cubic Sc4Sb3Se [Pm-3m] by DFT (PBEsol) => Poisson's ratio (Hill average) 0.264, longitudinal speed of sound in a polycrystal 4.885 km/s, transverse speed of sound in a polycrystal 2.765 km/s, elastic Debye temperature 320.3 K
orthorhombic PtCu2Al [Pmm2] by DFT (PBEsol) => Poisson's ratio (Hill average) 0.341, longitudinal speed of sound in a polycrystal 4.848 km/s, transverse speed of sound in a polycrystal 2.384 km/s, elastic Debye temperature 339.6 K